Ca4TiN4 (P-1), Al on Ti's site; r²SCAN with HSE06 band edges; luminescence band width at 300 K for capture of an electron by the defect with charge 0: 0.47 eV
monoclinic Ti₂Pt₃Zn (No. 12); r²SCAN; elastic shear modulus: 88.4 GPa; modulus of elasticity in tension: 233 GPa; Poisson's ratio σ: 0.32; density: 13.8 g/cm³; bulk modulus: 210 GPa; universal anisotropy factor A_U: 0.88
chalcopyrite-type AgFeS₂, (100) slab; r²SCAN; specific surface energy: 0.69 J/m²
monoclinic HgZn₂Se₃ (No. 9); r²SCAN+rVV10 and r²SCAN; electron Fröhlich parameter α_e: 0.383; electron polaron binding energy: 7.8 meV; conduction-band polaron mass: 0.083 m_e; dimensionless Fröhlich hole–phonon coupling constant: 0.975; polaron binding energy for holes: 20 meV; mean LO phonon frequency ω_LO: 20 meV